{"formula": "BaYPt4", "sg": "F-43m", "xc": "RPA@r2SCAN", "formation energy per atom [eV atom⁻¹]": -0.86}
{"formula": "GaMn2Pt5", "sg": "No. 55", "xc": "r²SCAN", "modulus of elasticity in shear [GPa]": 74.0, "Young's modulus [GPa]": 198, "negative ratio of transverse to axial strain": 0.34, "mass density [g cm⁻³]": 16.1, "bulk modulus B [GPa]": 206, "universal anisotropy index A^U": 0.56}
{"formula": "Na2O6OsRb2", "sg": "No. 12", "xc": "r2SCAN shifted to the HSE06 gap", "long-wavelength index of refraction": 2.11, "high-frequency dielectric constant": 4.44, "refractive index at 589 nm": 2.31, "birefringence in the long-wavelength limit": 0.040, "Δn at 589 nm": 0.066, "direct optical absorption onset E_onset at 1 μm⁻¹ [eV]": 2.81}
{"formula": "Ca4In5Y", "sg": "No. 123", "xc": "SevenNet-l3i5 (machine-learned potential)", "bulk elastic modulus [GPa]": 38}
{"formula": "AgAl3As2Te2", "sg": "No. 115", "xc": "HSE06", "static dielectric constant ε0": 9.6}
{"formula": "Co4RuGa5", "sg": "P4/mmm", "xc": "r²SCAN", "remark": "metallic, and in good metals electrons carry most of the heat", "B/G ratio": 1.81, "longitudinal speed of sound [km s⁻¹]": 5.75, "transverse wave speed cT [km s⁻¹]": 3.25, "vm [km s⁻¹]": 3.61, "characteristic Debye temperature Θ [K]": 468, "glass limit of κ_lat [W/mK]": 1.3}
{"formula": "In5Sc4Sr", "sg": "No. 123", "xc": "r²SCAN", "color coordinate L*": 79, "a* coordinate in CIELAB color space": 0.00, "CIELAB b* (+ yellow, − blue)": 2, "C*ab": 2}
{"formula": "Ag2Cs3P2Rb", "sg": "No. 6", "xc": "r2SCAN+SOC", "hole-band spin splitting [meV]": 0.00, "SOC-induced conduction-band spin splitting [meV]": 0.00}
{"formula": "CaHfS6Sc2", "sg": "No. 146", "xc": "r²SCAN", "Kurtz–Perry effective second-harmonic generation coefficient dKP [pm/V]": 11.0, "maximum SHG coefficient d for parallel pump and harmonic polarizations [pm/V]": 16.4, "Miller's ratio [pm/V]": 0.056}
{"formula": "Br4I2K2Ta", "sg": "No. 2", "xc": "r2SCAN+rVV10", "mean combined spin moment of each Ta atom and the polarization it induces [μ_B]": 1}
{"formula": "CeNi2B2C", "sg": "I4/mmm", "xc": "r²SCAN", "2p orbital population per B atom (occupied states)": 2.5, "mean energy of the filled boron 2p states measured from the Fermi level [eV]": -4.57, "2p orbital population per C atom (occupied states)": 3.2, "mean energy of the filled carbon 2p states measured from the Fermi level [eV]": -4.72}
{"formula": "Ce3ClGa4", "sg": "No. 140", "xc": "r²SCAN", "4p orbital population per Ga atom (occupied states)": 2.1, "mean energy of the filled gallium 4p states measured from the Fermi level [eV]": -2.36, "3p orbital population per Cl atom (occupied states)": 5.1, "mean energy of the filled chlorine 3p states measured from the Fermi level [eV]": -6.86}
{"formula": "crystalline TaVC2 on amorphous HfO2 with 4.5 O/nm² between them", "xc": "r²SCAN", "remark": "a learned potential made the glass", "work function of the metal surface exposed by separating the interface [eV]": 5.168}
{"formula": "F8SeTi", "sg": "No. 82", "xc": "r2SCAN+rVV10", "atomic volume [Å^3/atom]": 15.2}
{"formula": "Be3O12SSi3Zn4", "sg": "No. 218", "xc": "r²SCAN", "remark": "signs depend on the cell's orientation", "clamped-ion electro-optic coefficient r41 [pm/V]": -0.08}
{"formula": "HgSe2Zn", "sg": "No. 33", "case": "Pm_Hg center", "xc": "r2SCAN+rVV10 with HSE06 band edges", "remark": "4f levels left out", "transition level ε(+/0) measured from the VBM [eV]": 1.06, "transition level ε(+/0) measured down from the CBM [eV]": 0.01}
{"formula": "Cu2Cd3Br8", "sg": "C2/m", "xc": "HSE06", "computed lowest direct bandgap [eV]": 2.95, "computed electronic band gap Eg with SOC included [eV]": 2.89}
{"formula": "CNTi2", "sg": "No. 164", "xc": "HSE06", "remark": "doubtful: it includes the strain energy of another functional's geometry", "formation energy per atom [eV atom⁻¹]": -1.45}
{"formula": "AgCoNi6", "sg": "No. 10", "xc": "EAM (force field)", "G_VRH [GPa]": 58.64, "Young's modulus (Voigt–Reuss–Hill average) [GPa]": 154.8, "VRH Poisson's ratio": 0.320, "aggregate compressional wave velocity VP [km s⁻¹]": 4.939, "polycrystalline shear wave velocity [km s⁻¹]": 2.541, "elastic-constant Debye temperature TD [K]": 371.5}
{"formula": "Na3FeB4O9", "sg": "P21/m", "xc": "HSE06", "maximum absolute local magnetic moment on Fe (atomic-sphere integration) [μ_B]": 3.83, "maximum absolute local magnetic moment on O (atomic-sphere integration) [μ_B]": 0.14}
{"formula": "Al4ScTi", "sg": "No. 216", "xc": "r²SCAN", "magnetic transition temperature (MFA) [K]": 382, "TCW [K]": 382, "spin-wave bandwidth [meV]": 342}
{"formula": "(001) Br3CuRb2 surface", "sg": "No. 62", "case": "Rb termination above Br, from the bulk band edges", "xc": "HSE06", "surface EA [eV]": 0.47}
{"formula": "PdBi2/GaN(0001) Schottky junction", "xc": "r2SCAN with HSE06 band edges", "remark": "this method failed its lab check", "n-type Schottky barrier [eV]": 0.52, "p-type Schottky barrier [eV]": 2.64}
{"formula": "Ir2NiOsTa2Zn2", "sg": "No. 115", "xc": "MS0", "formation energy per atom [eV atom⁻¹]": -0.35}
{"formula": "Ba2PtSr6", "sg": "No. 225", "xc": "r²SCAN", "computed band gap Eg [eV]": 0.00}
{"formula": "SnSe2/CdI2 heterobilayer", "xc": "HSE06 with r2SCAN's spin-orbit shift", "computed bandgap of CdI2 [eV]": 3.116, "computed bandgap of SnSe2 [eV]": 1.452}
{"formula": "Mg4Pd2Zn", "sg": "P4/mmm", "xc": "r²SCAN", "modulus of elasticity in shear [GPa]": 27.2, "Young's modulus [GPa]": 72.5, "negative ratio of transverse to axial strain": 0.33, "mass density [g cm⁻³]": 4.91, "bulk modulus B [GPa]": 71.6, "universal anisotropy index A^U": 0.92}
{"formula": "Hf2SbAs", "sg": "R3m", "xc": "r²SCAN", "optical dielectric constant (real part, 633 nm)": 6.4, "ε2 at 633 nm": 20}
{"formula": "Rb6S6U", "sg": "No. 148", "xc": "r2SCAN+rVV10 shifted to the HSE06 gap", "long-wavelength index of refraction": 2.08, "high-frequency dielectric constant": 4.33, "refractive index at 589 nm": 2.26, "birefringence in the long-wavelength limit": 0.028, "Δn at 589 nm": 0.049, "direct optical absorption onset E_onset at 1 μm⁻¹ [eV]": 2.78}
{"formula": "AlLa3O6", "sg": "No. 36", "case": "Fe_Al center, optimal growth conditions for forming the defect", "xc": "r2SCAN with HSE06 band edges", "remark": "further charges may be stable; Its formation energy is below zero at every Fermi level, so either the crystal takes up this defect in bulk, or a competing phase that would limit it isn't listed", "defect formation energy ΔHD,q (q = -1, EF = EV) [eV]": 3.83, "defect formation energy ΔHD,q (q = -2, EF = EV) [eV]": 8.52}
{"formula": "F8GdLiU", "sg": "No. 82", "xc": "r2SCAN+U", "computed lowest direct bandgap [eV]": 1.87, "computed electronic band gap Eg with SOC included [eV]": 1.71}
{"formula": "TlCu3Br8", "sg": "Pm", "xc": "r2SCAN+U+rVV10", "magnetisation μ0M [T]": 0.058, "spin polarization at the Fermi level [%]": -71}